Calculations on the tantalum vanadium nitride Ta2VN3 in P-62c with r2SCAN yield a unit cell volume (12 atoms) of 128.3 Å³. Calculations on AgNi3PdSn intermetallic in R3m with GAM yield a unit-cell volume (hexagonal axes, Z = 3) of 267.9 Å³ and a volume per atom of 14.88 Å³. Calculations on Li4GeSe4 in I-42m with HSEsol yield a conventional cell volume (18 atoms) of 412.7 Å³. With r2SCAN, we obtain for the hafnium zinc oxide Hf3ZnO in Cmcm a unit-cell volume of 323.4 Å³, a number of atoms in the cell of 20 and a volume per atom of 16.17 Å³. Calculations on the chromium iron germanide Cr2Fe3Ge2 in R3m with r2SCAN yield a unit cell volume (hexagonal axes) of 280.3 Å³, a number of atoms in the cell of 21 and a volume per atom of 13.35 Å³. Calculations on CoCu2GeSe4 in I-42m with r2SCAN (remark: not the ground state) yield a unit cell volume of 341.3 Å³ and a number of formula units Z of 2. Calculations on ordered MnAl0.5In0.5 in P4/mmm with PBEsol yield a volume of the conventional unit cell of 58.32 Å³ and a number of atoms in the cell of 4. Calculations on the rubidium uranium selenide RbU2Se6 in Immm with r2SCAN yield a unit-cell volume (Z = 2) of 517.9 Å³ and a volume per atom of 28.77 Å³. Calculations on Hg3PbSTe3 in R3m with LDA yield a unit cell volume (hexagonal axes) of 805.3 Å³ and a number of atoms in the cell of 24. Calculations on the hafnium tantalum niobium carbide HfTaNbC2 in Imm2 with MACE-MPA-0 (machine-learned potential) yield a volume of the unit cell (Z = 2) of 137.5 Å³. Calculations on ordered Cd0.25Hg0.75I2 in P-42m with PET-OMat-S+D3(BJ) (machine-learned potential) yield a conventional cell volume (12 atoms) of 482.0 Å³ and a volume per atom of 40.16 Å³. With r2SCAN, we obtain for ScNiSn intermetallic in Pnma a conventional cell volume of 215.9 Å³ and a number of formula units Z of 4. With SevenNet-l3i5 (machine-learned potential), we obtain for the lead aluminum titanium oxide PbAl2TiO6 in I-42m a unit cell volume of 205.2 Å³, a number of formula units Z of 2 and a volume per atom of 10.26 Å³. Calculations on TiRu2CN2 in Cm with r2SCAN yield a unit cell volume of 123.8 Å³ and a number of formula units Z of 2. Calculations on CoNi2TiAl4 intermetallic in Pmmm with SevenNet-l3i5 (machine-learned potential) yield a cell volume of 102.8 Å³, a number of formula units Z of 1 and a volume per atom of 12.85 Å³. Calculations on the gold mercury tin telluride Au2HgSnTe4 in I-42m with PET-MAD-S 1.6 (machine-learned potential) yield a conventional cell volume (16 atoms) of 533.7 Å³. With PET-OMAD-S+D3(BJ) (machine-learned potential), we obtain for GeO2 in I41/amd a unit cell volume (12 atoms) of 124.2 Å³. With HSE03, we obtain for the calcium indium oxide Ca6In2O in Fm-3m a unit cell volume (36 atoms) of 1005 Å³. With PBEsol, we obtain for Nb3TaAs2P2 in C2 a unit cell volume of 261.1 Å³ and a number of formula units Z of 2. With HSE06, we obtain for Fr2VOF5 in I4mm a cell volume V of 403.3 Å³ and a number of formula units Z of 2. With PET-OMAD-S (machine-learned potential), we obtain for zinc-blende MgSe in F-43m a unit cell volume (Z = 4) of 209.2 Å³ and a volume per atom of 26.15 Å³. With SevenNet-0 (machine-learned potential), we obtain for the holmium titanium germanide HoTiGe in P4/nmm a cell volume V of 125.4 Å³ and a number of formula units Z of 2. With PBEsol, we obtain for antiferroelectric orthorhombic NbNaO3 in Pbcm a unit-cell volume of 473.2 Å³ and a number of formula units Z of 8. Calculations on the lutetium cobalt iridium germanide LuCoIrGe2 in I-4m2 with rMS-RPBEl yield a unit cell volume of 161.4 Å³, a number of formula units Z of 2 and a volume per atom of 16.14 Å³. With PBEsol, we obtain for the francium rhodium fluoride Fr2RhF5 in P4/mmm a unit cell volume (Z = 1) of 180.6 Å³. With CHGNet 0.3.0 (machine-learned potential), we obtain for ordered Al0.75Ga0.25N in P-43m a unit cell volume of 87.23 Å³ and a number of atoms in the cell of 8. With PBEsol, we obtain for Ti2MnRh intermetallic in P4/mmm a cell volume V of 53.84 Å³, a number of formula units Z of 1 and a volume per atom of 13.46 Å³. With MS-B86bl, we obtain for the lithium tin fluoride Li2SnF6 in P312 a volume of the unit cell (9 atoms) of 111.5 Å³. Calculations on Mg2Ag5 intermetallic in C2/m with EAM (force field) yield a cell volume (Z = 2) of 256.8 Å³. With revPBE+D3, we obtain for CrC6O6 in Pnma (remark: D3 may have made this false) a cell volume (52 atoms) of 810.7 Å³ and a volume per atom of 15.59 Å³. Calculations on Co6Mn4CrVB6 in Pmm2 with r2SCAN yield a unit-cell volume of 167.0 Å³ and a number of atoms in the cell of 18. With SevenNet-0 (machine-learned potential), we obtain for Hf2CoNi3Si4 in C222 a conventional cell volume (20 atoms) of 271.3 Å³.